Computed values

Formula  Symmetry  Functional  Result  observed
zinc beryllium selenide Zn₃BeSe₄  #215  r²SCAN  implicit (volume expansion) part of the temperature derivative of the energy gap at 300 K -0.11 meV/K; zero-point lattice expansion (ZPLE) contribution to the band gap ZPR -27 meV; thermal expansion (TE) correction to the static-lattice bandgap at 300 K -47 meV  -
α-yttrium fluorosulfide  -  r²SCAN  slope of Eg(T) at T = 300 K -0.28 meV/K; zero-point motion correction to the bandgap -149 meV; band gap renormalization at 300 K -189 meV; Eg(300 K) − Eg(0 K) -40 meV; mean optical dielectric constant 5.30  -
spinel ZIS  -  r²SCAN  slope of Eg(T) at T = 300 K -0.64 meV/K; zero-point motion correction to the bandgap -167 meV; band gap renormalization at 300 K -294 meV; Eg(300 K) − Eg(0 K) -127 meV; mean optical dielectric constant 6.50  ZnIn2S4 (layered): electronic permittivity = 6 (in the basal plane, 300 K, infrared)
ordered Ga₀.₅Al₁.₅O₃  #148  r²SCAN  (∂Eg/∂T)_V at 300 K -0.57 meV/K; constant-volume zero-point band-gap renormalisation -686 meV; electron-phonon renormalization of the band gap at 300 K (fixed lattice) -760 meV  -
marcasite-type ruthenium ditelluride  #58  r²SCAN  slope of Eg(T) at T = 300 K -0.38 meV/K; zero-point motion correction to the bandgap -55 meV; band gap renormalization at 300 K -134 meV; Eg(300 K) − Eg(0 K) -79 meV; mean optical dielectric constant 17.70  -
Cu2SiS3  Cmc21  r²SCAN  (∂Eg/∂T)_V at 300 K -0.40 meV/K; constant-volume zero-point band-gap renormalisation -110 meV; electron-phonon renormalization of the band gap at 300 K (fixed lattice) -181 meV  -